monoclinic Pb2C2O4Cl2 in C2/m
functional: r2SCAN
conventional cell volume: 330.2 Å³
number of formula units Z: 2

triclinic RuK3O4 in P-1
functional: r2SCAN
conventional cell volume: 270.9 Å³
number of formula units Z: 2

triclinic Cr2SrAs2O8 in P1
functional: PBE+U
conventional cell volume: 202.8 Å³
number of atoms in the cell: 13
volume per atom: 15.60 Å³

cubic La32SiN31 in Pm-3m
functional: r2SCAN
conventional cell volume: 1213 Å³
number of formula units Z: 1

tetragonal CoCrLaSi2 in P4/nmm
functional: PBEsol
conventional cell volume: 163.3 Å³
number of formula units Z: 2

orthorhombic ScSI in Pmmn
functional: vdW-DF-cx
conventional cell volume: 172.9 Å³
number of atoms in the cell: 6

hexagonal MoB4 in P63/mmc
functional: PBEsol
conventional cell volume: 81.22 Å³
number of atoms in the cell: 10
volume per atom: 8.122 Å³

RaHfTeO6 in P-31c
functional: r2SCAN
conventional cell volume (Z = 2): 300.6 Å³

cubic AuPdZr2 in Fm-3m
functional: HSE06
conventional cell volume: 308.2 Å³
number of formula units Z: 4
volume per atom: 19.26 Å³

TaAu in P4/nmm
functional: PET-OMAD-S (machine-learned potential)
conventional cell volume: 68.66 Å³
number of formula units Z: 2

Pd2B in Pnnm
functional: r2SCAN+rVV10
conventional cell volume (Z = 2): 75.30 Å³
volume per atom: 12.55 Å³

tetragonal GaTlS2 in I4/mcm
functional: r2SCAN+rVV10
conventional cell volume: 374.1 Å³
number of atoms in the cell: 16

Nb3Hg in Pm-3n
functional: HISS
conventional cell volume: 144.9 Å³
number of atoms in the cell: 8

ZrWC2 in P-6m2
functional: r2SCAN+rVV10
conventional cell volume: 45.34 Å³
number of atoms in the cell: 4
volume per atom: 11.34 Å³

Sr3PN in Pm-3m
functional: r2SCAN+rVV10
conventional cell volume: 127.2 Å³
number of formula units Z: 1

monoclinic GaScO3 in C2/m
functional: r2SCAN
conventional cell volume (20 atoms): 236.0 Å³
volume per atom: 11.80 Å³